Computed values

DyHoCF2 (space group No. 156); r2SCAN; electron effective mass m* 0.54 m₀
PbCd3Se2Te2 (space group No. 38); PBEsol; electron effective mass m* 0.26 m₀
SrCaCr(PO4)2 (space group No. 2); r²SCAN+U; electron effective mass m* 24.00 m₀
anatase HfO2 (space group No. 141); optB88-vdW; electron effective mass m* 0.60 m₀